With r²SCAN shifted to the HSE06 gap, we obtain for fresnoite (TiBa2Si2O8) a refractive index perpendicular to the c axis at 589 nm of 1.75 and a n (E ∥ c, λ = 589 nm) of 1.81. Experimentally, it has a refractive index of 1.775 (fresnoite, single crystal, at 589 nm, in the basal plane) and a refractive index of 1.765 (fresnoite, single crystal, at 589 nm, along c).
Calculations on AcNaSe2 (I4_1/amd, #141) with r²SCAN+rVV10 shifted to the HSE06 gap yield a refractive index perpendicular to the c axis at 589 nm of 2.42 and a n (E ∥ c, λ = 589 nm) of 2.40.
Calculations on TiEuSrO4 (I4mm, #107) with r²SCAN shifted to the HSE06 gap yield a refractive index perpendicular to the c axis at 589 nm of 1.32 and a n (E ∥ c, λ = 589 nm) of 1.87.
Calculations on YbFe(PO4)2 (C2/m) with r²SCAN+U shifted to the HSE06 gap yield a n (λ = 589 nm, E at 14° to b) of 1.71, a n (λ = 589 nm, E at 7° to c) of 1.76 and a refractive index n at 15° from [100] (λ = 589 nm) of 1.80.
With r²SCAN+rVV10 shifted to the HSE06 gap, we obtain for C18H12CuKN2O2 (P-1, #2) a refractive index n at 20° from [100] (λ = 589 nm) of 1.91, a n (λ = 589 nm, E at 31° to c) of 2.02 and a n (λ = 589 nm, E at 50° to b) of 2.73.
With r²SCAN+U shifted to the HSE06 gap, we obtain for Cr3BO6 (Pnma, #62) a RI at 589 nm (along a) of 2.15, an index of refraction along b at a wavelength of 589 nm of 2.15 and a n (E ∥ c, λ = 589 nm) of 2.13.
Calculations on Mg2BiYO6 (R3, #146) with r²SCAN shifted to the HSE06 gap yield a refractive index perpendicular to the c axis at 589 nm of 2.10 and a n (E ∥ c, λ = 589 nm) of 2.03.
Calculations on Ba3Sn2As4 (P21/c) with r²SCAN+rVV10 shifted to the HSE06 gap yield a refractive index n at 28° from [100] (λ = 589 nm) of 3.56, an index of refraction along b at a wavelength of 589 nm of 3.72 and a n (λ = 589 nm, E at 51° to c) of 3.93.
With r²SCAN+rVV10 shifted to the HSE06 gap, we obtain for MnMgTe2 (P-4m2, #115) a refractive index perpendicular to the c axis at 589 nm of 2.56 and a n (E ∥ c, λ = 589 nm) of 2.51.
Calculations on Hf2Gd2O7 (C2/m, #12) with r²SCAN shifted to the HSE06 gap yield a refractive index n for 589 nm light polarised normal to (001) of 1.86, an index of refraction along b at a wavelength of 589 nm of 1.88 and a RI at 589 nm (along a) of 1.90.
Calculations on Mn8MgSi10O30 (P1, #1) with r²SCAN+U shifted to the HSE06 gap yield a n (λ = 589 nm, E at 45° to c) of 1.76, a refractive index n at 40° from [100] (λ = 589 nm) of 1.78 and a n (λ = 589 nm, E at 29° to b) of 1.85.
With r²SCAN shifted to the HSE06 gap, we obtain for Zn2LaLiH8 (P-3, #147) a refractive index perpendicular to the c axis at 589 nm of 2.28 and a n (E ∥ c, λ = 589 nm) of 2.19.
With r²SCAN shifted to the HSE06 gap, we obtain for Ta12MoO33 (C2) an index of refraction along b at a wavelength of 589 nm of 2.09, a refractive index n at 21° from [100] (λ = 589 nm) of 2.13 and a n (λ = 589 nm, E at 54° to c) of 2.17.
With r²SCAN+rVV10 shifted to the HSE06 gap, we obtain for PbFCl-type BaIF a refractive index perpendicular to the c axis at 589 nm of 1.95 and a n (E ∥ c, λ = 589 nm) of 1.94.
With r²SCAN+U shifted to the HSE06 gap, we obtain for V3O3(PO4)2 (P21/c) an index of refraction along b at a wavelength of 589 nm of 2.01, a refractive index n at 35° from [100] (λ = 589 nm) of 2.05 and a n (λ = 589 nm, E at 36° to c) of 2.25.
With r²SCAN+rVV10 shifted to the HSE06 gap, we obtain for C6H16N6O10Zn (C2/c, #15) a refractive index n at 9° from [100] (λ = 589 nm) of 1.48, an index of refraction along b at a wavelength of 589 nm of 1.63 and a n (λ = 589 nm, E nearly ⊥ ab) of 1.70.